Computed values

r2SCAN+rVV10 with dielectric-dependent hybrid r2SCAN band edges run on Ga2AsP(100) [zincblende (110)] covered by ZnSnP2(110) (remark: not checked against measurements) finished: VBM of ZnSnP2 relative to Ga2AsP = -0.12 eV, CBM of ZnSnP2 relative to Ga2AsP = -0.18 eV
r2SCAN+rVV10 with HSE06 band edges run on SrCO3(100) covered by Y6WO12(10-11) finished: VBM of Y6WO12 relative to SrCO3 = 0.155 eV, CBM of Y6WO12 relative to SrCO3 = -1.83 eV